Calculated properties

r2SCAN predicts that In-substituted Ni3Sn4 (4 of 12 Sn sites) has a ΔV/V on formation from the elements of -11.4 %, a ΔH_f of -0.227 eV/atom and a signed distance to the convex hull of competing phases (negative if stable) of 0.015 eV/atom.

r2SCAN predicts that Cu9Al4 has a ΔV/V on formation from the elements of -3.79 %, a ΔH_f of -288.2 kJ/mol, a signed distance to the convex hull of competing phases (negative if stable) of -24.4 kJ/mol, a Young's modulus E of 203.600 GPa, a modulus of hydrostatic compression of 147.4 GPa and a shear modulus (μ) of 80.2 GPa.

r2SCAN predicts that Pd20Sb7 has a ΔV/V on formation from the elements of -13.8 %, a ΔH_f of -1169 kJ/mol, a signed distance to the convex hull of competing phases (negative if stable) of -30 kJ/mol, a Young's modulus E of 85.3 GPa, a modulus of hydrostatic compression of 152 GPa and a shear modulus (μ) of 30 GPa.

r2SCAN predicts that Zn-substituted Au8Al3 (3 of 32 Au sites) (remark: it fails the test of stability) has a ΔV/V on formation from the elements of -1.29 %, a ΔH_f of -0.273 eV/atom and a signed distance to the convex hull of competing phases (negative if stable) of 0.022 eV/atom.

r2SCAN gives Pd5Al a ΔV/V on formation from the elements of -3.07 %, a ΔH_f of -274.38 kJ/mol and a signed distance to the convex hull of competing phases (negative if stable) of -31.80 kJ/mol.

r2SCAN gives NiBi2 with Co on 1 of 8 Ni sites a ΔV/V on formation from the elements of -13.87 %, a ΔH_f of 0.0478 eV/atom and a signed distance to the convex hull of competing phases (negative if stable) of 0.0478 eV/atom.

r2SCAN gives Fe3Sn2 alloyed with Co at 4 of 12 Fe positions and Al at 2 of 8 Sn positions (remark: it fails the test of stability) a ΔV/V on formation from the elements of -6.43 %, a ΔH_f of -0.0453 eV/atom and a signed distance to the convex hull of competing phases (negative if stable) of 0.1098 eV/atom.

r2SCAN gives Cu11Sb3 alloyed with Ag at 4 of 22 Cu positions and Pb at 1 of 6 Sb positions a ΔV/V on formation from the elements of -7.77 %, a ΔH_f of 0.108 eV/atom and a signed distance to the convex hull of competing phases (negative if stable) of 0.10 eV/atom.

r2SCAN predicts that Pd-substituted Ag3Sn (7 of 18 Ag sites) (remark: it fails the test of stability) has a ΔV/V on formation from the elements of -8.01 %, a ΔH_f of -0.243 eV/atom and a signed distance to the convex hull of competing phases (negative if stable) of 0.068 eV/atom.

r2SCAN gives PtIn2 a ΔV/V on formation from the elements of -3.24 %, a ΔH_f of -176.1 kJ/mol and a signed distance to the convex hull of competing phases (negative if stable) of -14.4 kJ/mol.

r2SCAN gives AuGa2 with In on 4 of 14 Ga sites a ΔV/V on formation from the elements of 1.63 %, a ΔH_f of -0.228 eV/atom and a signed distance to the convex hull of competing phases (negative if stable) of 0.022 eV/atom.

r2SCAN predicts that AgIn2 alloyed with Au at 2 of 8 Ag positions and Al at 6 of 16 In positions (remark: it fails the test of stability) has a ΔV/V on formation from the elements of -0.279 %, a ΔH_f of -0.0290 eV/atom and a signed distance to the convex hull of competing phases (negative if stable) of 0.12 eV/atom.